Simulation summary

At the r2SCAN meta-GGA level, CoFeGaIr (space group F-43m) shows a formation energy of -0.36 eV/atom.
At the r2SCAN meta-GGA level, AgNa4O8Pd3 (space group C2/m) shows a formation energy of -1.01 eV/atom.
According to r2SCAN meta-GGA, Al8Ir3Pt2Rh3 (space group Fmm2) (Fmm2 order with 43% unlike pairs) has a formation energy of -1.06 eV/atom.
According to r2SCAN meta-GGA, Si13Sn (space group R3m) has a formation energy of 0.05 eV/atom.
According to r²SCAN+U, CeEuCr2O6 (space group Imm2) has a formation energy of -3.04 eV/atom.
At the rVV10 level, GeSe3Sn2Te (space group P1) (P1 order with 42% unlike pairs) (remark: doubtful: it includes the strain energy of another functional's geometry) shows a formation energy of -0.24 eV/atom.
At the r2SCAN meta-GGA level, CoMn2Y (space group F-43m) shows a formation energy of 0.06 eV/atom.
According to r2SCAN meta-GGA, KO14P4Ru2 (space group P-1) has a formation energy of -2.03 eV/atom.